* AlInN$_2$(100) [Pmc2$_1$] [wurtzite (11-20)] on a cuprous oxide (111) [Pn$\bar{3}$m] substrate: r2SCAN+rVV10 with HSE06 band edges hole barrier from AlInN$_2$ into Cu$_2$O -0.59 eV, electron barrier from Cu$_2$O into AlInN$_2$ -0.02 eV
* Si$_2$CN$_4$(100) [Aea2] on a silicon carbide (110) [F$\bar{4}$3m] substrate: r2SCAN+rVV10 with HSE06 band edges hole barrier from Si$_2$CN$_4$ into SiC -0.692 eV, electron barrier from SiC into Si$_2$CN$_4$ 2.85 eV
* Fm-3m YN(100) on R-3m Th3N4(0001), fit 2: r2SCAN+rVV10 with HSE06 band edges hole barrier from YN into Th$_3$N$_4$ 0.639 eV, electron barrier from Th$_3$N$_4$ into YN -0.531 eV
* magnesium oxide (100) [Fm$\bar{3}$m] on a lanthanum fluorosulfide (001) [P4/nmm] substrate: r2SCAN+rVV10 with HSE06 band edges hole barrier from MgO into LaSF 0.790 eV, electron barrier from LaSF into MgO 5.13 eV
* germanium monosulfide (100) [Pnma] on a molybdenum ditelluride (0001) [P6$_3$/mmc] substrate: r2SCAN+rVV10 with HSE06 band edges hole barrier from GeS into MoTe$_2$ -0.01 eV, electron barrier from MoTe$_2$ into GeS 0.47 eV
* silver thioarsenite (11$\bar{2}$0) [R3c] on a boron nitride (0001) [P6$_3$/mmc] substrate: r2SCAN+rVV10 with HSE06 band edges hole barrier from Ag$_3$AsS$_3$ into BN 1.52 eV, electron barrier from BN into Ag$_3$AsS$_3$ -2.22 eV
* indium oxide (100) [Ia$\bar{3}$] on a NaMgAs(001) [P4/nmm] substrate: r2SCAN+rVV10 with HSE06 band edges hole barrier from In$_2$O$_3$ into NaMgAs -2.68 eV, electron barrier from NaMgAs into In$_2$O$_3$ -1.83 eV